First-principles data

We ran r2SCAN meta-GGA on MoBe₂C₂ (#194) and found that its theoretical band-gap energy is 0.0 eV.
When C₁₀H₆Ga₂F₄N₄ (#12) is calculated with HSE06+D3, the theoretical band-gap energy is 4.9 eV.
When CaTa₂O₆ (#136) is calculated with HSE06 hybrid DFT, the theoretical band-gap energy is 4.2 eV. Experiment gives CaTa2O6 (phase not stated) a band gap of 4.0 eV.
We ran AM05 on RhCu₅ (#38) and found that its theoretical band-gap energy is 0.0 eV.